crystal & space group & system & expt. & theory & result \\
\hline
Rh$_3$Cu$_5$ & R$\bar{3}$m, rhombohedral & neutral Cu vacancy defect (site 3 of 3), Rh-rich limit, 32-atom supercell & - & PET-OMAD-S (machine-learned potential) & E$_f$ 1.5 eV \\
Rb$_2$Na$_3$InBr$_6$ & C2/m, monoclinic & - & - & r2SCAN+rVV10 & magnitude of e²qQ/h at the In site 33.1 MHz; frequency of the uppermost In NQR line 5.51 MHz \\
C6H8AgN3O2 & P21 & - & - & r2SCAN+rVV10 & V$_{zz}$(Ag) -27.1 ×10²¹ V/m²; Ag-site field-gradient asymmetry parameter 0.11 \\
MgBi$_3$ & Imm2, orthorhombic & - & - & r2SCAN+rVV10 & lightness in the CIE L*a*b* color space 87; CIE 1976 a* coordinate 0.00; b* coordinate in CIELAB colour space 3; CIE 1976 a,b chroma 3 \\
Cu$_2$VTeS$_3$ & Cm, monoclinic & (001) in-plane biaxial strain of -0.75% & - & mBEEF & near-Fermi-level density of states (DOS, window half-width ≈ 0.2 eV) 0.557 states/eV per atom \\
InPO$_2$S$_2$ & P1, triclinic & - & - & HSE06+BSE & E$_b$ (lowest direct exciton) 1.039 eV; photon energy of the first optically allowed exciton resonance 3.050 eV; n$_{BSE}$(589 nm) 2.117 \\
KGdHgS$_3$ & Cmcm, orthorhombic & - & - & r2SCAN+rVV10 & splitting between the top valence band and the next same-spin band 0.00 eV \\
reidite-type hafnium silicate & - & - & HfSiO4 (amorphous): band gap 6.0 eV & r²SCAN & r2SCAN gap without SOC 5.47 eV \\
Sc$_6$Au$_2$CO & Fm$\bar{3}$m, cubic & - & - & r²SCAN & total magnetic moment per atom 0.2 μ_B/atom \\
AlSb (110) on top of CuAlTe$_2$ (110) & - & - & - & r2SCAN+rVV10 with dielectric-dependent hybrid r2SCAN band edges & valence-band offset (film minus the substrate) 0.31 eV \\
TaWB2 & Pmc21 & - & - & r²SCAN & ΔE$_f$ -0.6 eV per atom \\
PbTi$_2$O$_6$ & C2/m, monoclinic & - & - & r²SCAN & smallest principal value of the conduction-band effective mass tensor 0.42 m₀; maximum directional electron effective mass 1.29 m₀; energy separation to the next conduction band at the CBM 2.44 eV; minimum energy separation to the next conduction band for states near the CBM 2.27 eV; energy of the lowest opposite-spin conduction state above the conduction band minimum 0.00 eV; smallest principal effective mass of holes 0.89 m₀ \\
Ba$_2$PtAuIn$_4$ & Amm2, orthorhombic & - & - & r²SCAN & calculated VBM–CBM gap 0.0 eV \\
ordered Mg$_{0.25}$Cd$_{0.25}$Zn$_{0.5}$S & I$\bar{4}$2m, tetragonal & - & - & r²SCAN & maximum Pockels coefficient r$_{max}$ 2.01 pm/V; largest EO figure of merit n³r 22.3 pm/V; maximum electro-optic figure of merit n³r/ε (ε along the field) 2.75 pm/V \\
SnGe2Te3 & Cm & - & - & GGA-PBEsol & ΔE$_f$ -0.1 eV per atom \\
1L HfSe$_2$ supported on TaSe$_2$ & - & - & - & r2SCAN+rVV10 & rigid work of separation 0.262 J/m^2; out-of-plane spacing between the 2D layer and the electrode 3.398 Å; work function Φ of the contact 5.611 eV; change in vacuum level upon adsorption of the 2D material -0.064 eV \\
La$_2$Pd$_3$Ge$_4$Si & P$\bar{4}$m2, tetragonal & - & - & r²SCAN & average QTAIM atomic volume of La 21.8 Å³; average QTAIM atomic volume of Pd 20.3 Å³; average QTAIM atomic volume of Ge 18.0 Å³; average QTAIM atomic volume of Si 18.7 Å³ \\
Yb$_3$Ni$_6$Si$_2$ & Im$\bar{3}$m, cubic & - & - & r²SCAN & bulk modulus (K) 113 GPa \\
Na$_2$MnO$_2$ & C2/c, monoclinic & - & - & r2SCAN+U & largest spin magnetic moment in an atom-centered sphere 3.95 μB; energy of the most stable non-altermagnetic spin configuration with respect to the most stable altermagnetic one -20 meV per magnetic atom \\
W$_3$Se$_2$Te$_4$ & P3m1, trigonal & - & - & MVS & calculated VBM–CBM gap 0.3 eV \\
SrPbHf$_2$O$_6$ & Imm2, orthorhombic & +1.5% biaxial strain in (100), no Poisson relaxation & - & HSE06 & calculated VBM–CBM gap 4.8 eV \\
Ca3Cu & P4/mmm & - & - & r²SCAN & Ca-3d N(E$_F$) per eV per Ca atom 0.80; Cu-3d N(E$_F$) per eV per Cu atom 0.055 \\
Ba3BiP & Pnma & - & - & r2SCAN+rVV10 & calculated minimum direct band gap 0.98 eV; calculated band gap including spin-orbit coupling 0.91 eV \\
Nb$_2$B$_3$ (010)/hexagonal CdSe (11$\bar{2}$0) interface & - & - & - & r2SCAN+rVV10 & smallest cross-interface atomic separation 2.61 Å; interface dipole (ID) -0.505 eV \\
Mg$_2$B$_{24}$C & P$\bar{4}$n2, tetragonal & holes & - & r2SCAN+SOC & S (600 K, doping 1e+18 cm⁻³) 701 uV/K; S (600 K, doping 1e+19 cm⁻³) 503 uV/K; S (600 K, doping 1e+20 cm⁻³) 307 uV/K; S (600 K, doping 1e+21 cm⁻³) 124 uV/K \\
CeYAs$_2$ & R$\bar{3}$m, rhombohedral & - & - & HSE06 & calculated VBM–CBM gap 0.0 eV \\
Hf$_2$TiSSe$_5$ & P1, triclinic & - & - & r2SCAN+D3(BJ) & calculated VBM–CBM gap 0.3 eV \\
NiCu$_8$Au$_2$ & C2/m, monoclinic & - & - & r²SCAN & avg. Im ε$_{inter}$ for λ from 800 to 2500 nm 22 \\
NiPt$_2$ & P$\bar{3}$m1, trigonal & - & - & r²SCAN & reflectance (λ = 450 nm) 66 %; reflectance (λ = 550 nm) 70 %; reflectance (λ = 633 nm) 71 %; reflectance (λ = 650 nm) 72 % \\
NaTi4O8 & P-1 & - & - & r2SCAN+U & ΔE$_f$ -3.2 eV per atom \\
strontium aluminum niobate & Fm$\bar{3}$m, cubic & S substitutional on O, 1/24 substitution & - & PBE0 & calculated maximum bandgap in the neighbourhood of the Fermi energy 4.750 eV; calculated ε(lowest unoccupied) − ε(highest occupied) 4.750 eV \\
Zn$_2$Ge$_3$O$_8$ & P4$_3$32, cubic & - & - & GW (G0W0 from r2SCAN) & QP weight at the VBM 0.79; QP weight at the CBM 0.84 \\